Simulation summary

## scandium zirconium nitride Sc₄ZrN₅ [I4/mmm]
PBEsol results
unit-cell volume (Z = 2): 225.2 Å³
volume per atom: 11.26 Å³

## Li₄Co₃Sn₃Sb₂O₁₆ [Cm]
r2SCAN+U+rVV10 results
unit-cell volume (Z = 2): 618.8 Å³

## tantalum(V) oxide (Ta₂O₅) [Pbam]
LDA results
unit-cell volume (14 atoms): 229.2 Å³

## rock-salt calcium monoselenide [Fm-3m]
PET-OMat-S+D3(BJ) (machine-learned potential) results
unit-cell volume: 202.7 Å³
number of formula units Z: 4
volume per atom: 25.34 Å³

## Na2HI [P4/mmm]
PBEsol results
unit-cell volume (4 atoms): 108.1 Å³

## BiSbS3 [R3m]
r2SCAN results
unit-cell volume (hexagonal axes): 395.4 Å³
number of atoms in the cell: 15
volume per atom: 26.36 Å³

## magnesium mercury telluride Mg₂Hg₃Te₅ [F222]
PET-MAD-S 1.6 (machine-learned potential) results
unit-cell volume: 1391 Å³
number of formula units Z: 4
volume per atom: 34.77 Å³

## barium fluorogermanate (BaGeF₆) [R-3m]
PBEsol results
unit-cell volume (hexagonal axes): 328.2 Å³
number of formula units Z: 3
volume per atom: 13.68 Å³

## neodymium nickel ruthenium germanide NdNiRuGe₂ [P4/nmm]
r2SCAN results
unit-cell volume (10 atoms): 172.6 Å³
volume per atom: 17.26 Å³

## fcc calcium metal [Fm-3m]
RPBE results
unit-cell volume: 177.7 Å³
number of atoms in the cell: 4

## rutile-type zirconium oxide [P4₂/mnm]
rigid-ion Morse (force field) results
unit-cell volume (Z = 2): 76.76 Å³

## Mg2MoNi9 [R3m]
r2SCAN results
unit-cell volume (hexagonal axes): 418.7 Å³
number of formula units Z: 3

## Cr₂CoRu intermetallic [Pmmm]
r2SCAN results
unit-cell volume (Z = 1): 51.20 Å³

## Sc₄CoPd₂Zn intermetallic [R-3m]
HSE06 results
unit-cell volume (hexagonal axes): 419.7 Å³
number of formula units Z: 3

## bcc columbium
r2SCAN results
unit-cell volume: 35.99 Å³
number of atoms in the cell: 2

## ordered In₀.₅Al₀.₅ [R-3m]
PET-OMat-S (machine-learned potential) results
remark: doubtful: it relaxed to a cell whose proportions differ from the given one's by over 8%
unit-cell volume (hexagonal axes): 132.8 Å³
number of atoms in the cell: 6